DFT results

Calculations on Mg2PdIn (F-43m, cubic) with r²SCAN yield a unit cell volume (16 atoms) of 292.0 Å³ and a volume per atom of 18.25 Å³.
With r²SCAN, we obtain for NaNiIO6 (P312, trigonal) a unit cell volume of 109.4 Å³ and a number of formula units Z of 1.
Calculations on TaCO4 (P1, triclinic) with r2SCAN+rVV10 yield a unit cell volume of 1029 Å³ and a number of formula units Z of 12.
Calculations on Sr2CrTcO6 (I4/m, tetragonal) with r2SCAN+U yield a unit cell volume (20 atoms) of 237.0 Å³ and a volume per atom of 11.85 Å³.